* Tl2ThTe3 (P21/m, no. 11): r²SCAN+rVV10 shear modulus 15 GPa, Young's modulus of elasticity 37 GPa
* FeH2Cl2 (Cccm): r²SCAN+U+rVV10 shifted to the HSE06 gap refractive index n_a at 589 nm 1.73, RI at 589 nm (along b) 1.71, refractive index n_c at 589 nm 1.69
* (211) Zn2SiSe4 surface (I-42m, no. 121): r²SCAN+rVV10 γ_surf 0.57 J/m²
* OF2 (I41/amd, no. 141), under 0.5 GPa: HSE06+D3 average volume per atom 16.0 Å³ per atom
* hexagonal perovskite BaNiO3, biaxial ε_∥ = +2%, (0001) plane: DFT (r2SCAN) (remark: doubtful: two programs disagree under PBEsol) strain energy 6.332 meV per atom
* PbReO4Cl (Pmn21, no. 31): DFT (r2SCAN) computed bandgap 3.78 eV
* BaAg2F4 (I41/a, no. 88): DFT (r2SCAN) m_e* (DOS) 0.70 m_e, effective density of states in the conduction band at 300 K 1.5e+19 cm⁻³, energy of the next conduction band above the lowest one 2.55 eV, effective mass of holes 9.6 m_e, m_h* (DOS) 13 m_e, N_v at 300 K 1.2e+21 cm⁻³
* GeSi2O6 (C2, no. 5), wavelength: 248, thickness: 2000, diameter: 50, bias: 3, gap: HSE06, bands: semilocal: a photodiode's simulation (drift-diffusion, with HSE06's gap and AMSET on r²SCAN's bands) (remark: for evenly absorbed light, since the calculation absorbs none) photodiode cut-off frequency 0.33 GHz, saturation photocurrent per unit area 44.4 A/cm²
* spinel Y2CdS4 (Fd-3m): r²SCAN+rVV10 (remark: without LO-TO splitting) highest optical phonon frequency at Γ 341 cm^-1
* BiAuS2 (P2/c, no. 13): r²SCAN+rVV10 6s orbital population per Bi atom (occupied states) 2.0, occupied Bi 6s band center relative to the valence band maximum -10.39 eV, 6p orbital population per Bi atom (occupied states) 2.2, 5d orbital population per Au atom (occupied states) 9.6, occupied Au 5d band center relative to the valence band maximum -3.04 eV, 3p orbital population per S atom (occupied states) 4.7
* CaFeRhP2 (I-4m2, no. 119): DFT (r2SCAN) stiffness matrix element C11 225 GPa, stiffness matrix element C12 55.0 GPa, stiffness matrix element C13 50.2 GPa, stiffness matrix element C33 119 GPa, stiffness matrix element C44 75.5 GPa, stiffness matrix element C66 49.1 GPa
* CrSiSe3 (R-3, no. 148): r²SCAN+rVV10 one-dimensional rms displacement of Cr atoms at 0 K 0.044 Å, one-dimensional rms displacement of Si atoms at 0 K 0.048 Å, one-dimensional rms displacement of Se atoms at 0 K 0.042 Å
* Rb4ThMo4O16 (C2/c, no. 15), point defect Y_{Th}, at the defect's most favorable μ limit: r²SCAN with HSE06 band edges formation energy E_f of the defect with charge +1 for a Fermi level at the top of the valence band 0.80 eV, formation energy E_f of the defect with charge 0 for a Fermi level at the top of the valence band 1.66 eV, formation energy E_f of the defect with charge -1 for a Fermi level at the top of the valence band 3.10 eV
* BaSnTeO6 (P312, no. 149): DFT (r2SCAN) conduction-band effective mass 0.48 m_e
* Ca6Al2O (C2/m): DFT (r2SCAN) D(E) averaged from about 0.4 eV below to about 0.4 eV above E_F 0.677 states/eV per atom
* AgSc6S4 (Cmcm, no. 63): DFT (r2SCAN) Re ε_r at 633 nm wavelength -5.0, Im(ε) at 633 nm 11
* Ag9InGa2 (P4/mmm, no. 123): DFT (r2SCAN) 4d orbital population per Ag atom (occupied states) 9.8, DOS-weighted average of E − E_F over occupied Ag 4d states -5.12 eV, 5s orbital population per In atom (occupied states) 1.4, DOS-weighted average of E − E_F over occupied In 5s states -6.02 eV, 5p orbital population per In atom (occupied states) 2.5, DOS-weighted average of E − E_F over occupied In 5p states -3.42 eV
* Ge_Si at the PtSi(110)/Si(111) interface, incorporated dose: 0.65x10^14 at/cm2: DFT (r2SCAN) (remark: an idealized interface; this method failed its lab check) impurity energy at the interface relative to the Si interior -0.06 eV, E_seg (relative to bulk PtSi) -0.51 eV, electron Schottky barrier height shift, doped minus undoped 0.00 eV
* Cu2ZnSn0.375Ge0.625S4 (I-4, no. 82), statistically disordered mixed crystal: hybrid DFT (HSE06) E_g to the CB edge at the BZ-boundary k-point (0.5, 0.5, 0) 1.91 eV
* Fr4ZnBi2 (C2221, no. 20): r²SCAN+rVV10 computed bandgap 0.28 eV
* Ca2Co2Ni15 (R-3m, no. 166): DFT (r2SCAN) plasma frequency 3.50 eV, square root of the mean-square Fermi velocity 2.53 ×10⁵ m/s, resistivity–mean free path product (ρλ) 15.1 ×10⁻¹⁶ Ω m², minimum plasma frequency 3.48 eV, max. plasma freq. 3.55 eV, product of bulk resistivity and mean free path (ρ_0λ) along the optimal axis 14.6 ×10⁻¹⁶ Ω m²
* C12H24Cl2CuN4O18Sr2 (P-1): r²SCAN+rVV10 Cu quadrupolar coupling constant C_Q (absolute value) 69.3 MHz, highest-frequency Cu NQR line 34.9 MHz, electric field gradient (EFG) V_zz at chlorine nuclei 2.28 ×10²¹ V/m², EFG asymmetry (Cl) 0.56, Cl quadrupolar coupling constant C_Q (absolute value) 4.50 MHz, highest-frequency Cl NQR line 2.37 MHz
* Hf3WN6 (I212121): DFT (r2SCAN) net magnetic moment μ 0.00 μ_B/atom
* ScPtGaGe (Amm2, no. 38): DFT (r2SCAN) 3d orbital population per Sc atom (occupied states) 1.9, DOS-weighted average of E − E_F over occupied Sc 3d states -2.66 eV, 5d orbital population per Pt atom (occupied states) 8.9, DOS-weighted average of E − E_F over occupied Pt 5d states -4.55 eV, 4s orbital population per Ga atom (occupied states) 1.1, DOS-weighted average of E − E_F over occupied Ga 4s states -7.71 eV